{"formula": "rhombohedral Ni1 Pd1(0001) surface", "sg": "R-3m", "case": "slab: large", "xc": "RPBE", "adsorption energy of O by RPBE [eV]": 1.95}